Simulation summary

## tetragonal TiSn₃Si₄S₁₆ (space group #119)
PBE+D3(BJ) results
volume of the conventional unit cell (Z = 2): 1083 Å³
volume per atom: 22.56 Å³

## hexagonal titanium monoarsenide (TiAs) (space group #194)
r2SCAN meta-GGA results
volume of the conventional unit cell: 138.2 Å³
number of formula units Z: 4

## monoclinic FeC₂N₂Te₂ (space group #12)
DFT-LDA results
volume of the conventional unit cell (14 atoms): 240.0 Å³

## tetragonal dimolybdenum nitride (Mo₂N) (space group #141)
SCAN results
volume of the conventional unit cell (12 atoms): 142.3 Å³
volume per atom: 11.86 Å³